Im-3m Cr(100) on Fm-3m SrPo(100) | r²SCAN+rVV10 | shortest interatomic distance across the interface 2.88 Å | potential step due to the interface dipole 1.17 eV
Fm-3m Cu(100) on Fm-3m CaS(100) | r²SCAN+rVV10 | shortest interatomic distance across the interface 2.62 Å | potential step due to the interface dipole 1.85 eV
Im-3m Cr(111) on P21/c Bi2O3(10-1) | r²SCAN+rVV10 | shortest interatomic distance across the interface 1.87 Å | potential step due to the interface dipole 0.70 eV
orthorhombic Nb5B6 (010)/hexagonal MoS2 (0001) stack | r²SCAN+rVV10 | shortest interatomic distance across the interface 2.40 Å | potential step due to the interface dipole -0.840 eV
hexagonal Dy (10-11)/orthorhombic InGaN2 (010) [wurtzite (10-10)] stack | r²SCAN+rVV10 | shortest interatomic distance across the interface 2.32 Å | potential step due to the interface dipole -0.65 eV
hexagonal V2AlC (0001)/trigonal GeO2 (10-11) stack | r²SCAN+rVV10 | shortest interatomic distance across the interface 1.92 Å | potential step due to the interface dipole 0.66 eV
hexagonal PtSn (10-11)/orthorhombic Ag3PSe4 (010) stack | r²SCAN+rVV10 | shortest interatomic distance across the interface 2.46 Å | potential step due to the interface dipole -0.22 eV
Fd-3m YNi2(100) on R-3m CaCN2(01-12) | r²SCAN+rVV10 | shortest interatomic distance across the interface 2.04 Å | potential step due to the interface dipole 1.56 eV